{"formula": "hafnon (HfSiO₄)", "case": "P_Si-V_Hf associate", "xc": "HSE", "remark": "P_Si–v_Hf can rearrange into a lower defect; v_Hf(-4) may not be converged", "association energy (positive if bound) for EF at midgap [eV]": 1.72}
{"formula": "HfZrO₄", "sg": "Pc, no. 7", "case": "La_Hf-Y_Zr associate, ordered alloy phase", "xc": "HSE", "association energy (positive if bound) for La_Hf[−1] + Y_Zr[−1] -> (La_Hf–Y_Zr)[−2] [eV]": -0.09}
{"formula": "4H-SiC", "case": "B_C-N_C associate", "xc": "HSE", "association energy (positive if bound) for B_C[0] + N_C[+1] -> (B_C–N_C)[+1] [eV]": 0.13, "association energy (positive if bound) for B_C[−1] + N_C[+1] -> (B_C–N_C)[0] [eV]": 0.52}
{"formula": "monoclinic InGaZnO₄", "sg": "P2/m, no. 10", "case": "W_In-V_In associate, ordered alloy phase", "xc": "HSE", "remark": "the host may rearrange around v_In(0)", "association energy (positive if bound) for neutral pair from neutral constituents [eV]": 7.13}
{"formula": "beta-Ga₂O₃", "case": "C_O-V_O associate", "xc": "HSE", "remark": "the host may rearrange around C_O–v_O(+4); the host may rearrange around C_O(+2)", "association energy (positive if bound) for C_O[+2] + V_O[+2] -> (C_O–V_O)[+4] [eV]": -0.61}
{"formula": "2H-WSe₂", "case": "P_Se-Re_W associate", "xc": "HSE", "remark": "the donor level of Re_W is probably too deep", "association energy (positive if bound) for P_Se[−1] + Re_W[+1] -> (P_Se–Re_W)[0] [eV]": 0.63}
{"formula": "rutile SnO₂", "case": "N_O-Zn_Sn associate", "xc": "PBE0", "remark": "N_O–Zn_Sn(+5) may not be converged; N_O(+4) may not be converged; the host may rearrange around N_O(+4)", "association energy (positive if bound) for N_O[+4] + Zn_Sn[+1] -> (N_O–Zn_Sn)[+5] [eV]": 4.91}
{"formula": "romarchite (SnO)", "case": "Na_Sn-V_O associate", "xc": "r²SCAN", "association energy (positive if bound) for Na_Sn[−1] + V_O[+2] -> (Na_Sn–V_O)[+1] [eV]": 0.63}
{"formula": "cubic Y2O3", "sg": "Ia-3", "case": "Ca on Y's site next to Ge on Y's site", "xc": "HSE", "remark": "some electrons of Ca_Y–Ge_Y(-3) may be the host's own; some electrons of Ge_Y(-2) may be the host's own", "association energy (positive if bound) for Ca_Y[−1] + Ge_Y[−2] -> (Ca_Y–Ge_Y)[−3] [eV]": -0.37}
{"formula": "wurtzite GaN", "sg": "P63mc", "case": "As on N's site next to interstitial Ga", "xc": "r²SCAN", "association energy (positive if bound) for As_N[0] + Gaᵢ[+3] -> (As_N–Gaᵢ)[+3] [eV]": 0.70, "association energy (positive if bound) for As_N[0] + Gaᵢ[+1] -> (As_N–Gaᵢ)[+1] [eV]": 0.75}
{"formula": "hexagonal La2O3", "sg": "P-3m1", "case": "N on O's site next to Zr on La's site", "xc": "PBE0", "remark": "the host may rearrange around N_O(+2)", "association energy (positive if bound) for N_O[+2] + Zr_La[+1] -> (N_O–Zr_La)[+3] [eV]": 0.58}
{"formula": "monoclinic ZrO₂", "case": "Hᵢ-Hᵢ associate", "xc": "HSE", "association energy (positive if bound) for Fermi level at the host's own trapped hole's level [eV]": -0.12, "association energy (positive if bound) for EF at midgap [eV]": -0.12, "association energy (positive if bound) for EF at the CBM [eV]": -0.08, "association energy (positive if bound) for neutral pair from neutral constituents [eV]": 2.90}